With r²SCAN+rVV10, we obtain for the Bi₄Se₃(0001)/LaTaO₄(001) interface (remark: this method failed a lab check: work of separation) an interface separation energy of 0.38 J m⁻². With r²SCAN+rVV10, we obtain for P21/c NdS2(100) on P4/nmm CaHI(001) an interface separation energy of 0.46 J m⁻², a shortest interatomic distance across the interface of 3.51 Å and an interface dipole (ID) of 0.66 eV. With r²SCAN+rVV10, we obtain for Fm-3m Ni(110) on Imma Zn2SnO4(010) [spinel (110)] (remark: this method failed a lab check: work of separation) an interface separation energy of 2.67 J m⁻². Calculations on the CuInS₂(101)/InGaAs₂(100) [zincblende (110)] interface with r²SCAN+rVV10 yield an interface separation energy of 0.91 J m⁻², a shortest interatomic distance across the interface of 2.53 Å and an interface dipole (ID) of 0.62 eV. With r²SCAN+rVV10, we obtain for the YVO₄(110)/ScN(100) interface an interface separation energy of 1.11 J m⁻², a shortest interatomic distance across the interface of 1.75 Å and an interface dipole (ID) of 0.51 eV. Calculations on Fm-3m Ag(111) on P42/n Nb3Si(110) with r²SCAN+rVV10 yield an interface separation energy of 3.14 J m⁻², a shortest interatomic distance across the interface of 2.81 Å and a contact potential difference (CPD) of -0.0875 eV. Calculations on the Nb(110)/WSi₂(110) interface, lattice match 4 with r²SCAN+rVV10 yield an interface separation energy of 4.81 J m⁻², a shortest interatomic distance across the interface of 2.65 Å and a contact potential difference (CPD) of 0.373 eV. With r²SCAN+rVV10, we obtain for the Ni₃B(011)/cubic C(100) interface, lattice match 2 (remark: this method failed a lab check: work of separation) an interface separation energy of 3.70 J m⁻². Calculations on the RuAl(110)–SrF₂(111) (fluorite type) interface with r²SCAN+rVV10 (remark: this method failed a lab check: a work of adhesion's change between two substrates) yield a work of interfacial separation per unit area of 0.51 J m⁻², a metal–substrate work of adhesion Wa (not exceeding 2σ_metal) of 0.51 J m⁻² and a θc of 144 °. Calculations on Cmcm ZrSi2(010) on Pmc21 AlGaN2(100) [wurtzite (11-20)] with r²SCAN+rVV10 (remark: this method failed a lab check: work of separation) yield an interface separation energy of 3.16 J m⁻². Calculations on the monoclinic MoO₂(010)/cubic ZrO₂(111) interface, lattice match 2 with r²SCAN+rVV10 (remark: this method failed a lab check: work of separation) yield an interface separation energy of 1.69 J m⁻². With r²SCAN+rVV10, we obtain for the Ir(111)/Ta(111) interface an interface separation energy of 5.45 J m⁻², a shortest interatomic distance across the interface of 2.48 Å and a contact potential difference (CPD) of 1.69 eV. With r²SCAN+rVV10, we obtain for P63/mmc V2AlC(10-10) on Pm-3m ZrRu(110) an interface separation energy of 2.79 J m⁻², a shortest interatomic distance across the interface of 2.42 Å and a contact potential difference (CPD) of 0.0822 eV. Calculations on the BaSe(100)/PbTe(100) interface with r²SCAN+rVV10 yield an interface separation energy of 0.702 J m⁻², a shortest interatomic distance across the interface of 3.23 Å and an interface dipole (ID) of -1.31 eV. With r²SCAN+rVV10, we obtain for the NbP(103)/Sb₂Te₃(0001) interface (remark: this method failed a lab check: work of separation) an interface separation energy of 0.558 J m⁻². Calculations on the Pd₂Si(0001)/SrZnO₂(001) interface with r²SCAN+rVV10 (remark: this method failed a lab check: work of separation) yield an interface separation energy of 1.68 J m⁻².